Calculated properties

DFT-r2SCAN gives ordered Ba0.5Sr0.5Mg2AuAg [No. 38] a volume of the unit cell (20 atoms) of 501.1 Å³. HISS gives Co3IrTa2 [No. 166] (remark: doubtful: the cells may be in different spin or electronic states, so their differences needn't come from the stated change) a volume of the unit cell (hexagonal axes, 18 atoms) of 255.0 Å³ and a volume per atom of 14.17 Å³. DFT-PBEsol gives Pt5SbSi [No. 123] a volume of the unit cell (7 atoms) of 111.4 Å³. DFT-PBEsol predicts that Au2CuBa4 [No. 12] has a volume of the unit cell (14 atoms) of 522.2 Å³.